[r²SCAN] Cu2HgF4 (copper mercury fluoride) in C2/c: per-atom electron population of the occupied Cu(3d) states = 9.2, occupied Cu 3d band centre relative to E_F = -2.87 eV, per-atom electron population of the occupied Hg(5d) states = 10, occupied Hg 5d band centre relative to E_F = -6.46 eV, per-atom electron population of the occupied F(2p) states = 5.7, occupied F 2p band centre relative to E_F = -5.40 eV